With r2SCAN+rVV10, we obtain for monoclinic CdAg2SiTe3S in Cm an average Bader volume per Ag atom of 23.8 Å^3, an average Bader volume per Cd atom of 23.8 Å^3, an average Bader volume per Si atom of 13.6 Å^3, an average Bader volume per Te atom of 38.1 Å^3 and an average Bader volume per S atom of 27.7 Å^3.
With r²SCAN, we obtain for trigonal ScNa2Rb3F9 in P-3m1 an average Bader volume per Rb atom of 24.7 Å^3, an average Bader volume per Na atom of 7.5 Å^3, an average Bader volume per Sc atom of 7.9 Å^3 and an average Bader volume per F atom of 16.0 Å^3.
Calculations on Cs2HfSe3 in Cmcm with r2SCAN+rVV10 yield an average Bader volume per Cs atom of 39.8 Å^3, an average Bader volume per Hf atom of 14.8 Å^3 and an average Bader volume per Se atom of 41.3 Å^3.
With r²SCAN, we obtain for MgPtO3 in Cmcm an average Bader volume per Mg atom of 4.9 Å^3, an average Bader volume per Pt atom of 12.5 Å^3 and an average Bader volume per O atom of 11.1 Å^3.
Calculations on trigonal Mg2PbRb3Cl9 in P-3m1 with r2SCAN+rVV10 yield an average Bader volume per Rb atom of 29.6 Å^3, an average Bader volume per Pb atom of 22.1 Å^3, an average Bader volume per Mg atom of 5.5 Å^3 and an average Bader volume per Cl atom of 32.7 Å^3.
With r²SCAN, we obtain for orthorhombic CuCaGe in Pnma an average Bader volume per Ca atom of 13.4 Å^3, an average Bader volume per Cu atom of 18.6 Å^3 and an average Bader volume per Ge atom of 25.0 Å^3.
Calculations on hexagonal V2P (divanadium phosphide) in P-62m with r²SCAN yield an average Bader volume per V atom of 10.2 Å^3 and an average Bader volume per P atom of 17.0 Å^3.
With r2SCAN+rVV10, we obtain for orthorhombic ZnBi2Cs2Se5 in Pnma an average Bader volume per Cs atom of 38.7 Å^3, an average Bader volume per Bi atom of 24.0 Å^3, an average Bader volume per Zn atom of 14.6 Å^3 and an average Bader volume per Se atom of 36.6 Å^3.
With r²SCAN, we obtain for tetragonal Al4Pd3NiY2 in P-4m2 an average Bader volume per Y atom of 16.0 Å^3, an average Bader volume per Ni atom of 20.8 Å^3, an average Bader volume per Pd atom of 30.0 Å^3 and an average Bader volume per Al atom of 9.2 Å^3.
With r²SCAN, we obtain for monoclinic NaCl2F8 in C2/c an average Bader volume per Na atom of 8.8 Å^3, an average Bader volume per Cl atom of 13.1 Å^3 and an average Bader volume per F atom of 15.8 Å^3.
With r²SCAN, we obtain for cubic IrRhHfY in F-43m an average Bader volume per Y atom of 13.1 Å^3, an average Bader volume per Hf atom of 13.9 Å^3, an average Bader volume per Rh atom of 21.6 Å^3 and an average Bader volume per Ir atom of 25.6 Å^3.
Calculations on orthorhombic In3Nb2Hf3 in Immm with r²SCAN yield an average Bader volume per Hf atom of 18.0 Å^3, an average Bader volume per Nb atom of 19.8 Å^3 and an average Bader volume per In atom of 23.7 Å^3.
Calculations on tetragonal Pd2TmSi2 in I4/mmm with r²SCAN yield an average Bader volume per Tm atom of 15.3 Å^3, an average Bader volume per Pd atom of 18.6 Å^3 and an average Bader volume per Si atom of 15.4 Å^3.
Calculations on tetragonal Mg5Ca2As3N2 in I4/mmm with r²SCAN yield an average Bader volume per Ca atom of 13.8 Å^3, an average Bader volume per Mg atom of 5.6 Å^3, an average Bader volume per As atom of 38.7 Å^3 and an average Bader volume per N atom of 19.1 Å^3.
With r²SCAN, we obtain for tetragonal ZnCa2Ba in I4/mmm an average Bader volume per Ba atom of 35.2 Å^3, an average Bader volume per Ca atom of 38.0 Å^3 and an average Bader volume per Zn atom of 41.9 Å^3.
Calculations on tetragonal Sn2La5Sb in I4/mcm with r²SCAN yield an average Bader volume per La atom of 28.8 Å^3, an average Bader volume per Sn atom of 39.0 Å^3 and an average Bader volume per Sb atom of 45.8 Å^3.
Calculations on monoclinic Tl2Co(SeO4)2·6H2O in P2_1/c with r2SCAN+U yield an average Bader volume per Tl atom of 31.4 Å^3, an average Bader volume per Co atom of 9.4 Å^3, an average Bader volume per H atom of 1.7 Å^3, an average Bader volume per Se atom of 8.7 Å^3 and an average Bader volume per O atom of 17.4 Å^3.
Calculations on Ti3O3N2 in Cmc21 with r²SCAN yield an average Bader volume per Ti atom of 7.3 Å^3, an average Bader volume per O atom of 13.3 Å^3 and an average Bader volume per N atom of 15.0 Å^3.
With r2SCAN+rVV10, we obtain for rhombohedral LaSrSeS in R3m an average Bader volume per Sr atom of 18.9 Å^3, an average Bader volume per La atom of 23.3 Å^3, an average Bader volume per Se atom of 35.7 Å^3 and an average Bader volume per S atom of 31.9 Å^3.
With r²SCAN, we obtain for tetragonal Pd2RhNb in P4/mmm an average Bader volume per Nb atom of 12.6 Å^3, an average Bader volume per Rh atom of 16.1 Å^3 and an average Bader volume per Pd atom of 15.6 Å^3.
With r²SCAN, we obtain for rhombohedral Cu2Pt7La3 in R-3m an average Bader volume per La atom of 19.9 Å^3, an average Bader volume per Pt atom of 20.0 Å^3 and an average Bader volume per Cu atom of 12.2 Å^3.
With r²SCAN, we obtain for orthorhombic HfNiBaS3 in Cmcm an average Bader volume per Ba atom of 24.6 Å^3, an average Bader volume per Ni atom of 12.4 Å^3, an average Bader volume per Hf atom of 12.5 Å^3 and an average Bader volume per S atom of 24.3 Å^3.
With r²SCAN, we obtain for Pd2MnSi in Cmcm an average Bader volume per Pd atom of 17.6 Å^3, an average Bader volume per Mn atom of 11.7 Å^3 and an average Bader volume per Si atom of 11.7 Å^3.
Calculations on orthorhombic Au3NaCs4 in Pmm2 with r²SCAN yield an average Bader volume per Cs atom of 46.6 Å^3, an average Bader volume per Na atom of 33.6 Å^3 and an average Bader volume per Au atom of 46.8 Å^3.